{"formula": "lanthanum zinc germanide LaZnGe", "sg": "P6₃/mmc, #194", "xc": "DFT (r2SCAN)", "cell volume per atom [Å³ per atom]": 23.1}
{"formula": "Mg₁₄ZnSn intermetallic", "sg": "Amm2, #38", "xc": "DFT (r2SCAN)", "N(EF) with SOC [per eV per atom]": 0.39}
{"formula": "thulium iron germanide Tm₃Fe₄Ge₄", "sg": "Immm, #71", "case": "(1 0 1)-oriented surface, top layer a half-occupied layer of Tm, then Tm and Ge", "xc": "DFT (r2SCAN)", "E_surf [J m⁻²]": 1.76}
{"formula": "LuOBr (lutetium oxybromide)", "sg": "P4/nmm, #129", "case": "(0 0 1)-oriented surface, top layer Br, then Lu, from the bulk band edges", "xc": "hybrid DFT (HSE06)", "conduction band minimum below the vacuum level [eV]": 2.37}